DFT-r2SCAN predicts that amorphous Zr-W-Al (28 at.% W and 18 at.% Al, balance Zr) (remark: a learned potential made the glass; this method failed its lab check) has a total thermal conductivity κ_tot at room temperature of 5.02 W/(m K), a 300 K electronic heat conductivity λe of 4.56 W/(m K) and a vibrational thermal conductivity κ_vib (300 K) of 0.46 W/(m K).
DFT-r2SCAN predicts that amorphous Ta65N35 (remark: a learned potential made the glass; some cells are partly ordered; this method failed its lab check) has a total thermal conductivity κ_tot at room temperature of 3.64 W/(m K), a 300 K electronic heat conductivity λe of 3.13 W/(m K) and a vibrational thermal conductivity κ_vib (300 K) of 0.51 W/(m K).